Q: What does r²SCAN-L give for L12 Tl3U?
A: The total spin moment is 0.00 μB/formula unit.